rhombohedral GaYB<sub>2</sub>O<sub>6</sub> (space group No. 148) was studied in HSE06+BSE, where its binding energy of the lowest direct exciton equals 0.959 eV, its energy of the lowest bright exciton equals 6.475 eV and its refractive index at 589 nm with excitons equals 1.915.
tetragonal Ni<sub>3</sub>Co<sub>3</sub>Mo (space group No. 99) was studied in r2SCAN meta-GGA, where its density equals 9.46 g/cm³, its energy above competing phases equals 41 meV/atom, its cohesive energy equals 4.82 eV/atom and its states at Fermi level equals 0.74 per eV per atom.
trigonal PtKIO<sub>6</sub> (space group No. 149) was studied in r2SCAN meta-GGA, where its electron mass (in the ab plane) equals 1.8 m_e.
trigonal MoPbNaF<sub>6</sub> (space group No. 163) was studied in r2SCAN+U, where its formation energy equals -2.78 eV/atom.
Within r2SCAN meta-GGA, monoclinic Ga<sub>4</sub>O<sub>9</sub>B<sub>2</sub> (space group No. 12) is found to have an electron mass (along b) of 0.38 m_e, an electron mass (at 16° from the normal to the bc plane) of 0.46 m_e and an electron mass (at 16° from c) of 0.48 m_e.
Within r2SCAN meta-GGA, ScAgCuIn (space group F-43m) is found to have a lattice constant a of 6.566 Å, a density of 7.771 g/cm³, a mean distance to the nearest neighbour of 2.843 Å, a shortest distance from Sc to its first shell of neighbours of 2.843 Å and a longest distance from Sc to its first shell of neighbours of 2.843 Å.
Within r2SCAN+rVV10, rhombohedral SiAsTe<sub>3</sub> (space group No. 148) is found to have a field gradient Vzz (Te) of 27.4 ×10²¹ V/m² and a field gradient's asymmetry (Te) of 0.25.
cubic IrNiBa<sub>2</sub>O<sub>6</sub> (space group No. 225) was studied in r2SCAN+U, where its bulk over shear modulus equals 1.88, its longitudinal sound speed equals 5.56 km/s, its transverse sound speed equals 3.10 km/s, its mean sound speed equals 3.45 km/s, its Debye temperature equals 437 K and its minimum lattice thermal conductivity equals 1.2 W/(m K).
tetragonal rubidium niobate (RbNbO<sub>3</sub>) (space group No. 99) was studied in r2SCAN meta-GGA, where its gap slope with pressure equals 16.4 meV/GPa, its computed gap slope with log volume equals -0.58 eV, its computed least direct gap slope with log volume equals -0.01 eV and its hydrostatic bulk modulus equals 35.2 GPa.
The (10-14) surface of NaScTe2 (space group R-3m) was studied in r2SCAN meta-GGA, where its surface energy equals 0.31 J/m2.
Within r2SCAN meta-GGA, orthorhombic FeNb<sub>2</sub>Si<sub>2</sub> (space group No. 71) is found to have an interband ε2 (3 eV) of 18 and an interband ε2 (5 eV) of 10.
Li9Fe6V(PO4)8 (space group Pm) was studied in r2SCAN+U, where its bulk modulus equals 96 GPa.
orthorhombic SnGe<sub>2</sub>O<sub>5</sub> (space group No. 65) was studied in r2SCAN+rVV10, where its density equals 6.74 g/cm³, its energy above competing phases equals 332 meV/atom and its cohesive energy equals 4.70 eV/atom.
tetragonal Zn<sub>2</sub>HgCdSe<sub>4</sub> (space group No. 111) (in the CdHgZn<sub>2</sub>S<sub>4</sub> lattice) was studied in vdW-DF2, where its computed smallest direct gap equals 0.204 eV.
Within GGA-PBEsol, monoclinic Nb<sub>3</sub>Ta<sub>3</sub>As<sub>3</sub>Sb<sub>2</sub>P (space group No. 5) (external pressure of 4 GPa) is found to have a lowest optical phonon at the zone centre (negative if imaginary) of 83.37 cm⁻¹.
RbErO<sub>2</sub> (10-14) (R-3m) covered by Ta<sub>5</sub>Si<sub>3</sub> (110) (I4/mcm) was studied in r2SCAN+rVV10 with HSE06 band edges (remark: this method failed a lab check: a barrier's change between two metals on one substrate; 4f levels left out), where its electron barrier equals 0.281 eV and its hole barrier equals 4.81 eV.